Simulation summary

Rb2Zr(PO4)2 (space group P-3) by r2SCAN meta-GGA => distance to the next valence band 0.00 eV